Calculated properties

- CaWO4 (calcium tungstate) (#88), calcium antisite on the tungsten site (Ca_W): r2SCAN with HSE06 band edges (remark: further charges may be stable) no. of unpaired electrons for defect charge -4 0.00